Calculated properties

tetragonal CoCu₂O₂S₂Sr₂ (I4/mmm, no. 139) by r2SCAN meta-GGA (remark: doubtful: the run may have ended in a false, metastable or unconverged electronic or spin state; other calculations of this phase find no net moment) -> net moment 2.22 μB/formula unit
hexagonal Co₃GaSc₂ (P6₃/mmc, no. 194) by HSE06 hybrid DFT -> total magnetization per formula unit 3.93 Bohr magnetons
orthorhombic CaCrOTe (Pmn2₁, no. 31) by HISS (remark: doubtful: it relaxed to a cell whose proportions differ from the given one's by over 8%) -> net moment 0.00 μB/formula unit
tetragonal manganese nickel nitride (Mn₃NiN) (P4̄m2, no. 115) by AM05 -> magnetic moment 0.00 μB per formula unit
TiMoP2 (P-6m2) by r2SCAN meta-GGA -> magnetic moment 0.00 μB per formula unit
triclinic BaLaS₄Sc₂Se₂Tl (P1̄, no. 2) by r2SCAN meta-GGA -> magnetic moment 0.00 μB per formula unit
monoclinic O₆RuScSr₂ (C2/m, no. 12) by HSE06 hybrid DFT -> total magnetic moment 0.00 μB/formula unit
rhombohedral rubidium hexafluororuthenate(V) (RbRuF₆) (R3̄m, no. 166) by PBEsol+U+SOC (remark: other calculations of this phase find no net moment) -> net moment per formula unit 2.99 μB
tetragonal KO₄Os (I4₁/a, no. 88) by r2SCAN+rVV10 -> magnetic moment 0.00 μB/formula unit
tetragonal CuLaSb₂ (P4/nmm, no. 129) by r2SCAN+rVV10 -> total magnetization per formula unit 0.00 Bohr magnetons
orthorhombic AlCoRuW (Pmmm, no. 47) by PBEsol+SOC (remark: another spin order may be lower) -> magnetic moment per formula unit 1.59 μB
orthorhombic Lu₃O₇Ta (C222₁, no. 20) by r2SCAN meta-GGA -> total magnetic moment per formula unit 0.00 μB
hexagonal CoNi (P6̄m2, no. 187) by TASK -> total spin moment 2.58 μB/formula unit
tetragonal ScSn₄Tc (I4/mcm, no. 140) by r2SCAN meta-GGA -> net magnetisation 0.00 μB per formula unit
tetragonal O₆RuSr₂Zr (P4/mmm, no. 123) by DFT (PBEsol) (remark: not the ground state; doubtful) -> net moment 0.76 μB/formula unit
monoclinic Mg₂O₅S (C2/m, no. 12) by r2SCAN meta-GGA -> magnetic moment per formula unit 0.00 μB